Within r2SCAN meta-GGA, Sr2MgSn2 (C2/m) is found to have a compression modulus of 37 GPa.

PdPtTa2 (Cmmm, orthorhombic) (+1.5% isotropic strain within the (001) plane) was studied in DFT (PBEsol), where its lowest zone-center optical phonon frequency (negative if imaginary) equals 61.24 cm-1.

Within r2SCAN shifted to the HSE06 gap, PtRb2C2 (P-3m1, trigonal) is found to have a refractive index in the long-wavelength limit of 2.49, an ε∞ of 6.20, a birefringence in the long-wavelength limit of 1.407, a Δn at 589 nm of 2.986, an energy at which direct absorption first reaches 1 per micrometre of 1.79 eV and a theoretical offset of the absorption onset above the band gap of 0.00 eV.

Ru7Ca2O18 (P-1, triclinic) was studied in r2SCAN meta-GGA, where its highest spin moment in any atom-centred sphere equals 1.22 μB.

GaFrSe2 (C2/c, monoclinic) was studied in r2SCAN+rVV10, where its shortest Ga–Se distance equals 2.42 Å and its shortest Fr–Se distance equals 3.80 Å.

Within r2SCAN+rVV10, SnGaYZn (Pmmm, orthorhombic) is found to have an electronic density of states near the Fermi level (within about 0.2 eV) of 0.416 states/eV per atom.

Within r2SCAN+rVV10 with HSE06 band edges, Cr vacancy in C18H15CrNO3 (P-1) (in equilibrium with the phases into which the crystal would decompose) is found to have a defect formation energy E^f for a mid-gap Fermi level of 1.44 eV.

An O interstitial in κ-Al2O3 was studied in r2SCAN with HSE06 band edges (remark: further charges may be stable), where its (-2/0) defect level above the top of the valence band equals 3.45 eV and its (-2/0) defect level below the bottom of the conduction band equals 3.55 eV.

Within DFT (PBEsol), Fe5W3 (P4/mmm, tetragonal) (at a pressure of 3 GPa) is found to have a lowest zone-center optical phonon frequency (negative if imaginary) of 83.28 cm-1.

NiMnTa2 (P4/mmm, tetragonal) (lattice fixed to that of Ta2MnRu) was studied in r2SCAN meta-GGA, where its electronic density of states near the Fermi level (within about 0.2 eV) equals 0.980 states/eV per atom and its mean Fermi velocity ⟨vF⟩ equals 2.966 10⁵ m/s.

A Bi dopant on a Te site (site 2 of 3) in HgIn4Te3 (P2/c, monoclinic) (1 in every 12 substituted) was studied in r2SCAN meta-GGA, where its electronic density of states near the Fermi level (within about 0.4 eV) equals 0.353 states/eV per atom.

Within r2SCAN meta-GGA, GaCu2Zr2 (P4/mbm, tetragonal) is found to have a number of electrons in occupied 4p states per Ga atom of 2.8 and a band center ε_4p − EF of occupied Ga states of -2.51 eV.